Simulation summary

GGA-PBE gives the scandium nickel silicide Sc2Ni3Si6 [Cmmm, orthorhombic] a unit-cell volume (22 atoms) of 319.7 Å³.
r²SCAN-L predicts that In2AlN2As [Cm, monoclinic] has a cell volume of 203.7 Å³ and a number of atoms in the cell of 12.
rev-vdW-DF2 predicts that the lithium bismuth oxide LiBiO2 [P4/nmm, tetragonal] has a volume of the unit cell (Z = 2) of 112.1 Å³.
r²SCAN gives KNiSn [P4/nmm] a volume of the unit cell of 163.1 Å³ and a number of atoms in the cell of 6.